Task: estimate the r2SCAN result for NaTbP2S6 (#2).
Answer: mean Bader basin volume V_Bader of Na 10.3 Å^3, mean Bader basin volume V_Bader of Tb 16.3 Å^3, mean Bader basin volume V_Bader of P 10.6 Å^3 and mean Bader basin volume V_Bader of S 30.0 Å^3

Q: What does r2SCAN give for Y3Au2Zn9 (Immm)?
A: The mean Bader basin volume V_Bader of Y is 16.0 Å^3, the mean Bader basin volume V_Bader of Au is 24.1 Å^3 and the mean Bader basin volume V_Bader of Zn is 17.0 Å^3.

Task: estimate the r2SCAN result for Y12Al7Ge (I4/mcm).
Answer: mean Bader basin volume V_Bader of Y 19.1 Å^3, mean Bader basin volume V_Bader of Al 37.6 Å^3 and mean Bader basin volume V_Bader of Ge 33.0 Å^3

Q: What does r2SCAN+rVV10 give for ZrS3 (Cmcm)?
A: The mean Bader basin volume V_Bader of Zr is 12.1 Å^3 and the mean Bader basin volume V_Bader of S is 24.4 Å^3.

Task: estimate the r2SCAN result for Mn2Pd9Ga (P4/mmm).
Answer: mean Bader basin volume V_Bader of Mn 10.8 Å^3, mean Bader basin volume V_Bader of Pd 16.0 Å^3 and mean Bader basin volume V_Bader of Ga 11.9 Å^3

Q: What does r2SCAN+rVV10 give for Cs2B2S7 (#15)?
A: The mean Bader basin volume V_Bader of Cs is 38.3 Å^3, the mean Bader basin volume V_Bader of B is 3.5 Å^3 and the mean Bader basin volume V_Bader of S is 28.9 Å^3.

Q: What does r2SCAN give for URhIn5 (#123)?
A: The mean Bader basin volume V_Bader of U is 23.4 Å^3, the mean Bader basin volume V_Bader of Rh is 21.4 Å^3 and the mean Bader basin volume V_Bader of In is 23.4 Å^3.

Task: estimate the r2SCAN result for Rh2AgSn4 (#166).
Answer: mean Bader basin volume V_Bader of Rh 20.3 Å^3, mean Bader basin volume V_Bader of Ag 21.2 Å^3 and mean Bader basin volume V_Bader of Sn 21.6 Å^3

Q: What does r2SCAN give for UPuN2 (R-3m)?
A: The mean Bader basin volume V_Bader of U is 17.1 Å^3, the mean Bader basin volume V_Bader of Pu is 18.7 Å^3 and the mean Bader basin volume V_Bader of N is 12.0 Å^3.

Q: What does r2SCAN give for BaPd5Sb2 (#71)?
A: The mean Bader basin volume V_Bader of Ba is 25.4 Å^3, the mean Bader basin volume V_Bader of Pd is 19.9 Å^3 and the mean Bader basin volume V_Bader of Sb is 21.3 Å^3.

Task: estimate the r2SCAN result for silicon (#63).
Answer: mean Bader basin volume V_Bader of Si 22.1 Å^3

Q: What does r2SCAN+rVV10 give for LaAgSnSe3 (#62)?
A: The mean Bader basin volume V_Bader of Ag is 20.3 Å^3, the mean Bader basin volume V_Bader of La is 22.2 Å^3, the mean Bader basin volume V_Bader of Sn is 24.7 Å^3 and the mean Bader basin volume V_Bader of Se is 29.9 Å^3.

Task: estimate the r2SCAN+rVV10 result for 4H-niobium diselenide (#187).
Answer: mean Bader basin volume V_Bader of Nb 13.7 Å^3 and mean Bader basin volume V_Bader of Se 26.8 Å^3

Task: estimate the r2SCAN result for marcasite sodium superoxide.
Answer: mean Bader basin volume V_Bader of Na 8.3 Å^3 and mean Bader basin volume V_Bader of O 15.6 Å^3

Q: What does r2SCAN+rVV10 give for Cs5Br4F (#79)?
A: The mean Bader basin volume V_Bader of Cs is 40.0 Å^3, the mean Bader basin volume V_Bader of Br is 47.5 Å^3 and the mean Bader basin volume V_Bader of F is 21.2 Å^3.

Task: estimate the r2SCAN result for Ag4Au5Al (#123).
Answer: mean Bader basin volume V_Bader of Ag 16.0 Å^3, mean Bader basin volume V_Bader of Au 20.3 Å^3 and mean Bader basin volume V_Bader of Al 5.9 Å^3

Task: estimate the r2SCAN+rVV10 result for BaBi5 (#71).
Answer: mean Bader basin volume V_Bader of Ba 28.8 Å^3 and mean Bader basin volume V_Bader of Bi 35.4 Å^3

Q: What does r2SCAN give for Ca3Co4Si4 (#217)?
A: The mean Bader basin volume V_Bader of Ca is 13.0 Å^3, the mean Bader basin volume V_Bader of Co is 15.1 Å^3 and the mean Bader basin volume V_Bader of Si is 19.6 Å^3.

Q: What does r2SCAN+U give for Ba6Y2Fe4O15 (#13)?
A: The mean Bader basin volume V_Bader of Ba is 24.0 Å^3, the mean Bader basin volume V_Bader of Y is 12.2 Å^3, the mean Bader basin volume V_Bader of Fe is 10.0 Å^3 and the mean Bader basin volume V_Bader of O is 15.8 Å^3.

Q: What does r2SCAN give for CaRu(BO3)2 (#148)?
A: The mean Bader basin volume V_Bader of Ca is 11.8 Å^3, the mean Bader basin volume V_Bader of Ru is 10.6 Å^3, the mean Bader basin volume V_Bader of B is 1.6 Å^3 and the mean Bader basin volume V_Bader of O is 13.4 Å^3.

Task: estimate the r2SCAN result for Hf2PdSb (P21/m).
Answer: mean Bader basin volume V_Bader of Hf 15.6 Å^3, mean Bader basin volume V_Bader of Pd 24.1 Å^3 and mean Bader basin volume V_Bader of Sb 27.5 Å^3

Q: What does r2SCAN give for GdMgCu (P-62m)?
A: The mean Bader basin volume V_Bader of Gd is 21.5 Å^3, the mean Bader basin volume V_Bader of Mg is 9.2 Å^3 and the mean Bader basin volume V_Bader of Cu is 34.3 Å^3.

Task: estimate the r2SCAN result for Nb5AlAs2 (#140).
Answer: mean Bader basin volume V_Bader of Nb 16.0 Å^3, mean Bader basin volume V_Bader of Al 13.7 Å^3 and mean Bader basin volume V_Bader of As 19.7 Å^3

Task: estimate the r2SCAN+rVV10 result for BaCa2Ir (#63).
Answer: mean Bader basin volume V_Bader of Ba 36.2 Å^3, mean Bader basin volume V_Bader of Ca 23.5 Å^3 and mean Bader basin volume V_Bader of Ir 47.6 Å^3

Task: estimate the r2SCAN result for Ba2InSnO6 (#225).
Answer: mean Bader basin volume V_Bader of Ba 22.6 Å^3, mean Bader basin volume V_Bader of In 10.9 Å^3, mean Bader basin volume V_Bader of Sn 9.4 Å^3 and mean Bader basin volume V_Bader of O 13.7 Å^3

Q: What does r2SCAN give for Pd3PtSb2 (Cmc21)?
A: The mean Bader basin volume V_Bader of Pd is 17.2 Å^3, the mean Bader basin volume V_Bader of Pt is 19.5 Å^3 and the mean Bader basin volume V_Bader of Sb is 17.7 Å^3.

Q: What does r2SCAN+rVV10 give for KVS3 (P21/m)?
A: The mean Bader basin volume V_Bader of K is 20.6 Å^3, the mean Bader basin volume V_Bader of V is 9.2 Å^3 and the mean Bader basin volume V_Bader of S is 30.0 Å^3.

Q: What does r2SCAN give for Mg2Pt5ZnSi2 (#127)?
A: The mean Bader basin volume V_Bader of Mg is 5.6 Å^3, the mean Bader basin volume V_Bader of Pt is 22.2 Å^3, the mean Bader basin volume V_Bader of Zn is 11.4 Å^3 and the mean Bader basin volume V_Bader of Si is 10.2 Å^3.

Q: What does r2SCAN give for Rb2SrPa2O7 (#139)?
A: The mean Bader basin volume V_Bader of Rb is 27.1 Å^3, the mean Bader basin volume V_Bader of Sr is 17.9 Å^3, the mean Bader basin volume V_Bader of Pa is 15.7 Å^3 and the mean Bader basin volume V_Bader of O is 16.6 Å^3.

Q: What does r2SCAN give for LaIn3 (#194)?
A: The mean Bader basin volume V_Bader of La is 24.2 Å^3 and the mean Bader basin volume V_Bader of In is 27.9 Å^3.

Task: estimate the r2SCAN result for Ca3Pd2Ag3 (#189).
Answer: mean Bader basin volume V_Bader of Ca 14.0 Å^3, mean Bader basin volume V_Bader of Pd 27.3 Å^3 and mean Bader basin volume V_Bader of Ag 27.2 Å^3

Q: What does r2SCAN+rVV10 give for GdSb2 (#64)?
A: The mean Bader basin volume V_Bader of Gd is 19.0 Å^3 and the mean Bader basin volume V_Bader of Sb is 32.4 Å^3.